{"formula": "C4H6O3", "sg": "P21/c", "xc": "r2SCAN+rVV10 shifted to the HSE06 gap", "refractive index at long wavelengths": 1.60, "electronic permittivity": 2.54, "refractive index at 589 nm": 1.61, "birefringence at long wavelengths": 0.044, "birefringence at 589 nm": 0.048, "Abbe number": 60}
{"formula": "In7GaP8", "sg": "F-43m", "xc": "HSE06 hybrid DFT", "computed band gap with spin-orbit coupling [eV]": 1.38}
{"formula": "Ti4VN4", "sg": "I4/m", "xc": "r2SCAN meta-GGA", "spin polarisation of the current, negative for the minority spin [%]": -18, "lowest plasma frequency of any direction [eV]": 3.50, "highest plasma frequency of any direction [eV]": 3.51, "resistivity times mean free path [10⁻¹⁶ Ω m²]": 15.9, "resistivity times mean free path, along the best axis [10⁻¹⁶ Ω m²]": 15.7, "resistivity times mean free path, along the worst axis [10⁻¹⁶ Ω m²]": 16.0}
{"formula": "orthorhombic CoMoP", "sg": "Pnma", "xc": "r2SCAN+SOC", "magnetic anisotropy constant [MJ/m³]": 0.091, "magnetic anisotropy energy [meV per magnetic atom]": 0.020}
{"formula": "rhombohedral CaGe2As2", "sg": "R-3m", "case": "freestanding sheet, 2-layer-thick film", "xc": "rVV10", "cleavage energy [J/m²]": 0.77}
{"formula": "tetragonal ZnNi2Sc3", "sg": "P4/mmm", "xc": "PBEsol+DMFT", "largest lasting moment of a d shell in the paramagnet [μB]": 0.052, "largest instantaneous moment of a d shell [μB]": 1.014, "mass enhancement of the quasiparticles": 1.103}
{"formula": "tetragonal InPd4La2Si3", "sg": "P-4m2", "xc": "r2SCAN meta-GGA", "unscreened plasma energy of free electrons [eV]": 4.34, "least unscreened plasma energy over polarisations [eV]": 3.21, "lowest plasmon [eV]": 13.50, "plasmonic quality −ε1/ε2 at 633 nm": 0.20, "sunlight absorbed by an opaque piece [%]": 40, "daylight through a 10 nm film [%]": 35}
{"formula": "trigonal Ga2Rh2HfMg", "sg": "P-3m1", "xc": "r2SCAN meta-GGA", "states at Fermi level with spin-orbit coupling [per eV per atom]": 0.53}